ScBiSe3 [P21/m] / mBEEF / volume of the conventional unit cell (Z = 2): 290.1 Å³ / volume per atom: 29.01 Å³
Au [Fm-3m, No. 225] / PET-OMAD-S (machine-learned potential) / cell volume V (4 atoms): 67.75 Å³